formula, space group, functional, result, experiment
monoclinic KNdSiS₄, P2₁, r²SCAN and r²SCAN+rVV10, largest Pockels coefficient 1.83 pm/V; largest n3r 16.8 pm/V; largest n3r over the permittivity along the field 1.48 pm/V, -
gamma-Cu₃SbS₃, -, r2SCAN, largest Pockels coefficient 1.10 pm/V; largest n3r 30.4 pm/V; largest n3r over the permittivity along the field 2.57 pm/V, -
orthorhombic Sr₂CaMoO₆, Pmmn, r2SCAN, largest Pockels coefficient 0.00 pm/V; largest n3r 0.00 pm/V; largest n3r over the permittivity along the field 0.00 pm/V, -
monoclinic Ba₃B₆O₁₁F₂, P2₁, r2SCAN, largest Pockels coefficient 1.34 pm/V; largest n3r 6.30 pm/V; largest n3r over the permittivity along the field 0.79 pm/V, -
tetragonal AgCuCdSiS₄, I4̄, r2SCAN, largest Pockels coefficient 1.85 pm/V; largest n3r 30.3 pm/V; largest n3r over the permittivity along the field 3.24 pm/V, -
orthorhombic Ag₃AsS₄, Pmn2₁, r2SCAN, largest Pockels coefficient 6.48 pm/V; largest n3r 136 pm/V; largest n3r over the permittivity along the field 13.2 pm/V, -
monoclinic Ag₂CdSiTeSe₃, Cm, r²SCAN and r²SCAN+rVV10, largest Pockels coefficient 7.23 pm/V; largest n3r 164 pm/V; largest n3r over the permittivity along the field 15.3 pm/V, -
cubic ordered Ga₀.₂₅Al₀.₇₅As, P4̄3m, r2SCAN, largest Pockels coefficient 1.56 pm/V; largest n3r 41.8 pm/V; largest n3r over the permittivity along the field 3.81 pm/V; refractive index 2.994, "Ga0.25Al0.75As (alloy, F-43m): refractive index 3.08 (film, at 1310 nm, m-line grating coupling)"
ZrOS, P213, r2SCAN, largest Pockels coefficient 3.42 pm/V; largest n3r 63.4 pm/V; largest n3r over the permittivity along the field 3.74 pm/V; refractive index 2.647, -
rhombohedral ordered ZnTe₀.₂Se₀.₈, R3m, r2SCAN, largest Pockels coefficient 3.20 pm/V; largest n3r 55.9 pm/V; largest n3r over the permittivity along the field 5.74 pm/V, -
orthorhombic La₃ScO₆, Cmc2₁, r2SCAN, largest Pockels coefficient 3.88 pm/V; largest n3r 32.8 pm/V; largest n3r over the permittivity along the field 1.92 pm/V, -
orthorhombic CaB₂C₆, Fmm2, r2SCAN, largest Pockels coefficient 13.9 pm/V; largest n3r 661 pm/V; largest n3r over the permittivity along the field 41.1 pm/V, -